Calculated properties

crystal	theory	remark	static dielectric constant
silicon lanthanum strontium oxynitride glass (La/(Si+La+Sr) = 0.13, Sr/(Si+La+Sr) = 0.05, N/(N+O) = 0.66)	DFT-r2SCAN	a learned potential made the glass	10.452